{"formula": "Na2Li2Sr2CaSi2N6", "sg": "Cm", "xc": "HSEsol", "volume of the conventional unit cell [Å³]": 397.5, "number of atoms in the cell": 30, "volume per atom [Å³]": 13.25}
{"formula": "ditellurium bromide", "sg": "Pmmn", "xc": "r2SCAN", "unit cell volume (12 atoms) [Å³]": 476.0}
{"formula": "SrPbO2", "sg": "Pmmn", "xc": "r2SCAN", "unit cell volume [Å³]": 173.0, "number of atoms in the cell": 8}
{"formula": "B2 MgAg", "sg": "Pm-3m", "xc": "LAK", "unit cell volume [Å³]": 38.30, "number of atoms in the cell": 2}
{"formula": "W2FeB2", "sg": "P4/mbm", "xc": "r2SCAN", "unit cell volume [Å³]": 105.0, "number of atoms in the cell": 10}
{"formula": "CaCuAl", "sg": "I4/mmm", "xc": "PBEsol", "cell volume V [Å³]": 252.4, "number of atoms in the cell": 12}
{"formula": "molybdenum oxytrichloride", "sg": "P21/c", "xc": "r2SCAN+U+rVV10", "unit cell volume [Å³]": 457.6, "number of formula units Z": 4, "volume per atom [Å³]": 22.88}
{"formula": "Ca3PBr3", "sg": "Pm-3m", "xc": "r2SCAN+D3(BJ)-ATM", "unit cell volume (7 atoms) [Å³]": 198.6}